| formula | space group | theory | result |
|---|---|---|---|
| PdTe₂Tl₂ | Pbam, No. 55 | r2SCAN+rVV10 | volume of the conventional unit cell 291.7 Å³; number of formula units Z 2 |
| Th2CO2 | P-3m1 | DFT-r2SCAN | volume of the conventional unit cell (5 atoms) 83.45 Å³; volume per atom 16.69 Å³ |
| Mg₄SeTe₃ | Cmmm, No. 65 | DFT-r2SCAN | volume of the conventional unit cell 396.8 Å³; number of formula units Z 2; volume per atom 24.80 Å³ |
| FO₃Ti₂ | P4/mmm, No. 123 | DFT-PBEsol | volume of the conventional unit cell (Z = 1) 62.22 Å³; volume per atom 10.37 Å³ |
| Ba2AgO4 | Fmmm | MACE-MPA-0 (machine-learned potential) | volume of the conventional unit cell (Z = 4) 475.2 Å³ |
| Ge₂SnTa | P3m1, No. 156 | DFT-r2SCAN | volume of the conventional unit cell (12 atoms) 284.2 Å³ |
| tin telluride (SnTe) | Cmcm, No. 63 | r2SCAN+rVV10 | volume of the conventional unit cell 303.3 Å³; number of atoms in the cell 8; volume per atom 37.92 Å³ |
| Ba₂Cu₂HfSe₅ | C2/m, No. 12 | r2SCANh | volume of the conventional unit cell 502.8 Å³; number of atoms in the cell 20 |
| Cu2Ta4O11 | P2/c | r2SCAN+U | volume of the conventional unit cell 833.7 Å³; number of atoms in the cell 68 |
| Rb2LiSbCl6 | Fm-3m | DFT-PBEsol | volume of the conventional unit cell (40 atoms) 1089 Å³ |
| niobium nitride (NbN) | P-62m, No. 189 | DFT-r2SCAN | volume of the conventional unit cell 68.82 Å³; number of formula units Z 3 |
| FeMnS₃ | P2₁/m, No. 11 | DFT-r2SCAN | volume of the conventional unit cell 171.3 Å³; number of formula units Z 2; volume per atom 17.13 Å³ |